First-principles data

1. trigonal antimony telluroiodide (SbTeI) in P3m1, No. 156: r2SCAN with spin-orbit coupling spin splitting at the valence edge in r2SCAN 175 meV, Rashba coefficient of the valence edge in r2SCAN 1.81 eV Å, share of the valence edge's spins on one axis in r2SCAN 50 %, overall share of the valence edge's spins on one axis in r2SCAN 50 %, spin splitting at the conduction edge in r2SCAN 212 meV
2. trigonal Si₅H₃Cl in P3, No. 143: r2SCAN with spin-orbit coupling spin splitting at the valence edge in r2SCAN 24 meV, Rashba coefficient of the valence edge in r2SCAN 0.16 eV Å, share of the valence edge's spins on one axis in r2SCAN 100 %, overall share of the valence edge's spins on one axis in r2SCAN 100 %, spin splitting at the conduction edge in r2SCAN 0.000 meV
3. orthorhombic Hg₃Ga₂Te₅Br₂ in Amm2, No. 38: r2SCAN with spin-orbit coupling spin splitting at the valence edge in r2SCAN 64 meV, Rashba coefficient of the valence edge in r2SCAN 1.62 eV Å, share of the valence edge's spins on one axis in r2SCAN 97 %, overall share of the valence edge's spins on one axis in r2SCAN 96 %, spin splitting at the conduction edge in r2SCAN 38 meV
4. orthorhombic BaBiO₂I in Cmcm, No. 63: r2SCAN with spin-orbit coupling spin splitting at the valence edge in r2SCAN 0.000 meV, Rashba coefficient of the valence edge in r2SCAN 0.00 eV Å, spin splitting at the conduction edge in r2SCAN 0.000 meV, Rashba coefficient of the conduction edge in r2SCAN 0.00 eV Å, valley splitting of the valence edge in r2SCAN 0.000 meV
5. Li3LaSbAs in P2/m: r2SCAN with spin-orbit coupling spin splitting at the valence edge in r2SCAN 0.000 meV, Rashba coefficient of the valence edge in r2SCAN 0.00 eV Å, spin splitting at the conduction edge in r2SCAN 0.000 meV, Rashba coefficient of the conduction edge in r2SCAN 0.00 eV Å, valley splitting of the valence edge in r2SCAN 0.000 meV
6. rhombohedral thallium cadmium triiodide (TlCdI₃) in R3c, No. 161: r2SCAN with spin-orbit coupling spin splitting at the valence edge in r2SCAN 216 meV, spin splitting at the conduction edge in r2SCAN 0.000 meV, Rashba coefficient of the conduction edge in r2SCAN 0.01 eV Å, valley splitting of the valence edge in r2SCAN 216 meV
7. K2PtBi2 in Cmcm: r2SCAN with spin-orbit coupling spin splitting at the valence edge in r2SCAN 0.000 meV, Rashba coefficient of the valence edge in r2SCAN 0.00 eV Å, spin splitting at the conduction edge in r2SCAN 0.000 meV, Rashba coefficient of the conduction edge in r2SCAN 0.00 eV Å, valley splitting of the valence edge in r2SCAN 0.000 meV
8. monoclinic BeSnI₄ (beryllium tin iodide) in Cm, No. 8: r2SCAN with spin-orbit coupling spin splitting at the valence edge in r2SCAN 99 meV, Rashba coefficient of the valence edge in r2SCAN 0.55 eV Å, share of the valence edge's spins on one axis in r2SCAN 52 %, overall share of the valence edge's spins on one axis in r2SCAN 50 %, spin splitting at the conduction edge in r2SCAN 185 meV
9. rhombohedral Ra₃SnS₄ (radium tin sulfide) in R3m, No. 160: r2SCAN with spin-orbit coupling spin splitting at the valence edge in r2SCAN 12 meV, Rashba coefficient of the valence edge in r2SCAN 0.28 eV Å, share of the valence edge's spins on one axis in r2SCAN 50 %, overall share of the valence edge's spins on one axis in r2SCAN 50 %, spin splitting at the conduction edge in r2SCAN 7 meV
10. trigonal GaTeI in P3m1, No. 156: r2SCAN with spin-orbit coupling spin splitting at the valence edge in r2SCAN 0.000 meV, Rashba coefficient of the valence edge in r2SCAN 0.00 eV Å, spin splitting at the conduction edge in r2SCAN 43 meV, Rashba coefficient of the conduction edge in r2SCAN 1.20 eV Å, share of the conduction edge's spins on one axis in r2SCAN 50 %
11. orthorhombic BaLaInTe₃ (barium lanthanum indium telluride) in Imm2, No. 44: r2SCAN with spin-orbit coupling spin splitting at the valence edge in r2SCAN 4 meV, Rashba coefficient of the valence edge in r2SCAN 0.24 eV Å, share of the valence edge's spins on one axis in r2SCAN 83 %, overall share of the valence edge's spins on one axis in r2SCAN 83 %, spin splitting at the conduction edge in r2SCAN 2 meV
12. Sb2O2ICl in P-1: r2SCAN with spin-orbit coupling spin splitting at the valence edge in r2SCAN 0.000 meV, Rashba coefficient of the valence edge in r2SCAN 0.00 eV Å, spin splitting at the conduction edge in r2SCAN 0.000 meV, Rashba coefficient of the conduction edge in r2SCAN 0.00 eV Å, valley splitting of the valence edge in r2SCAN 0.000 meV
13. rhombohedral NaTaN₂ (sodium tantalum nitride) in R3̄m, No. 166: r2SCAN with spin-orbit coupling spin splitting at the valence edge in r2SCAN 0.000 meV, Rashba coefficient of the valence edge in r2SCAN 0.00 eV Å, spin splitting at the conduction edge in r2SCAN 0.000 meV, Rashba coefficient of the conduction edge in r2SCAN 0.00 eV Å, valley splitting of the valence edge in r2SCAN 0.000 meV
14. monoclinic RbHf₂AsS₃ in Pm, No. 6: r2SCAN with spin-orbit coupling spin splitting at the valence edge in r2SCAN 20 meV, Rashba coefficient of the valence edge in r2SCAN 0.78 eV Å, share of the valence edge's spins on one axis in r2SCAN 98 %, spin splitting at the conduction edge in r2SCAN 6 meV, Rashba coefficient of the conduction edge in r2SCAN 0.38 eV Å
15. tetragonal Cs₂AgNbS₄ (cesium silver niobium sulfide) in I4̄, No. 82: r2SCAN with spin-orbit coupling spin splitting at the valence edge in r2SCAN 17 meV, spin splitting at the conduction edge in r2SCAN 1 meV, Rashba coefficient of the conduction edge in r2SCAN 0.04 eV Å, valley splitting of the valence edge in r2SCAN 17 meV
16. rhombohedral K₂AgSb (potassium silver antimonide) in R3m, No. 160: r2SCAN with spin-orbit coupling spin splitting at the valence edge in r2SCAN 0.000 meV, Rashba coefficient of the valence edge in r2SCAN 0.01 eV Å, spin splitting at the conduction edge in r2SCAN 0.000 meV, Rashba coefficient of the conduction edge in r2SCAN 0.08 eV Å, share of the conduction edge's spins on one axis in r2SCAN 50 %